Calculated properties

* Sr5SeS4 (C2/m), Se vacancy: r2SCAN+rVV10 with HSE06 band edges (remark: further charges may be stable) (2+/+) defect level above the top of the valence band 1.48 eV, (2+/+) defect level below the bottom of the conduction band 1.81 eV, (+/0) defect level above the top of the valence band 2.79 eV, donor ionization energy (+/0) 0.51 eV
* N2 O2 S2 Se1 (C2/c): r2SCAN+rVV10 electron effective mass m* 3.70 m₀
* Cs1 In1 Mo2 O8 (P-3m1): r2SCAN shifted to the HSE06 gap direct-transition absorption onset at α = 1 × 10⁴ cm⁻¹ 5.88 eV, calculated absorption onset relative to the band gap 0.13 eV, direct-transition absorption onset at α = 10 × 10⁴ cm⁻¹ 5.97 eV, direct optical absorption coefficient α at λ = 589 nm 0.00 per μm, ideal solar cell efficiency for a 0.5 μm thick absorber with direct absorption only 0.0 %
* Al3 In1 Sb4 (P3m1), +1% isotropic strain within the (11-20) plane: PET-OMat-S (machine-learned potential) lowest optical-branch frequency at the BZ center (negative for an imaginary mode) 32.74 cm⁻¹
* EuFeTeO6 (P-31c), at 600 K: r2SCAN+U lattice thermal conductivity along the a axis within a single 100 nm grain 2.7 W/m-K, intragrain lattice thermal conductivity along b for a grain size of 100 nm 2.7 W/m-K, lattice thermal conductivity along the c axis within a single 100 nm grain 2.4 W/m-K
* Al1 Cu1 Ni1 Ti1 (P-6m2): EAM (force field) lowest optical-branch frequency at the BZ center (negative for an imaginary mode) 74.37 cm⁻¹
* Ba1 O8 Pd1 S2 (C2/m), electron transport: r2SCAN with spin–orbit coupling Seebeck coefficient S at room temperature and doping concentration 1e+18 cm⁻³ -738 μV/K, Seebeck coefficient S at room temperature and doping concentration 1e+19 cm⁻³ -539 μV/K, Seebeck coefficient S at room temperature and doping concentration 1e+20 cm⁻³ -340 μV/K, Seebeck coefficient S at room temperature and doping concentration 1e+21 cm⁻³ -130 μV/K
* Sc2In2S (R-3m): r2SCAN unscreened Drude plasma energy 4.46 eV, minimum unscreened plasma energy over polarizations 3.25 eV, lowest-energy plasmon 12.51 eV, localised surface plasmon Q factor (−ε_1/ε_2) for 633 nm light 0.31, fraction of incident sunlight absorbed by an opaque specimen 41 %, visible light transmittance of a 10 nm film 31 %
* Pd4 Pt3 Zr1 (Immm): r2SCAN orbital-resolved DOS at E_F for Zr 4d (eV⁻¹ per Zr atom) 0.16, orbital-resolved DOS at E_F for Pd 4d (eV⁻¹ per Pd atom) 0.72, orbital-resolved DOS at E_F for Pt 5d (eV⁻¹ per Pt atom) 0.60
* Cs2 Ge1 Hg1 Se4 (I-4): PET-OMAD-S (machine-learned potential) elastic stiffness constant C44 6.13 GPa, highest phonon frequency at q = 0 for the cell used in the calculation 259.0 cm⁻¹, Voigt-Reuss-Hill Poisson ratio ν_VRH 0.365, isotropic aggregate V_P 2.349 km s⁻¹, transverse wave speed c_T in a polycrystalline solid 1.082 km s⁻¹, Debye temperature Θ_D from the average sound velocity 112.7 K
* La1 S6 Sb1 Sn1 (P312): HSE06 electron effective mass m* 0.67 m₀
* C7H9N2NaO6 (P-1): r2SCAN+rVV10 pressure coefficient of the band gap dE_g/dP -77.7 meV/GPa, calculated derivative of the band gap with respect to ln V 1.73 eV, calculated hydrostatic deformation potential of the lowest direct gap (dE/d ln V) 1.65 eV, B 22.3 GPa
* YAuO2 (P63/mmc): MACE-MPA-0 (machine-learned potential) V/N 17.1 A^3/atom
* I4/mmm TiAl3(112) on 4H SiC(11-20): r2SCAN+rVV10 (remark: this method failed a lab check: work of separation) work of separation 3.00 J/m2
* Zr2CS MAX phase (P6_3/mmc): r2SCAN unscreened Drude plasma energy 3.27 eV, minimum unscreened plasma energy over polarizations 2.42 eV, lowest-energy plasmon 20.86 eV, fraction of incident sunlight absorbed by an opaque specimen 47 %, visible light transmittance of a 10 nm film 40 %, spectral width of the hyperbolic regime 0.00 eV
* Ag1 Cu1 O2 (C2): r2SCAN+U principal component of the electric field gradient at the silver site 10.2 ×10²¹ V/m², η_Q(Ag) 0.68, principal component of the electric field gradient at the copper site -5.24 ×10²¹ V/m², η_Q(Cu) 0.09, Cu quadrupolar coupling constant C_Q (absolute value) 27.9 MHz, highest Cu NQR frequency 14.0 MHz
* rock-salt MgSe (Fm-3m), -3% biaxial strain in the (001) plane, other dimensions held: r2SCAN average nearest-neighbour interatomic distance 2.650 Å, minimum distance from Mg to its nearest neighbors 2.650 Å, longest Mg–neighbour distance in the first coordination sphere 2.732 Å
* Li3 Mo1 O8 P2 (C2/m): r2SCAN+U net magnetization 0.00 μB per atom
* In3 Sc10 Te3 (P-62m): r2SCAN net magnetization 0.00 μB per atom
* Pd1 Sr6 Zn5 (Cmmm): r2SCAN electronic DOS at the Fermi energy 0.73 per eV per atom
* Al1 As1 B3 P3 (Pmm2): GFN1-xTB (tight binding) K_0 127 GPa
* Fe1 P1 S1 (P2_1/c): r2SCAN with spin–orbit coupling (remark: The undoped crystal's own electrons and holes change the coefficient by 10 μV/K or more up to 10¹⁹ per cm³ at 600 K and up to 10²⁰ at 900 K, and the second set's often at heavier doping and lower temperature too. Those values, of which some even have their sign reversed, hang on the gap, and on giving electrons and holes the same relaxation time. r2SCAN usually makes a gap too narrow) intrinsic thermopower at 600 K with a scattering rate proportional to the density of states -427 μV/K, intrinsic thermopower at 900 K with a scattering rate proportional to the density of states -306 μV/K
* BaCrO4 (P21/c): r2SCAN (remark: without LO-TO splitting) highest Γ-point phonon frequency 955 cm⁻¹
* CoAs2O6 (P-31m): r2SCAN+rVV10 (remark: not the ground state) net magnetization 0.33 μB per atom